| compound | symmetry | functional | result |
|---|---|---|---|
| BAl2P3 | I-4m2 | PET-MAD-S 1.6 (machine-learned potential) | unit cell volume (Z = 2) 209.1 Å³ |
| CdHgSe2 | P4/mmm, tetragonal | DFT-PBEsol | unit cell volume 90.16 Å³; number of atoms in the cell 4 |
| CCaMn | P4/nmm, tetragonal | DFT-r2SCAN | unit cell volume (6 atoms) 98.34 Å³; volume per atom 16.39 Å³ |
| GeMn2O4 | I-42d, tetragonal | DFT-HSE06 | unit cell volume 369.6 Å³; number of formula units Z 4; volume per atom 13.20 Å³ |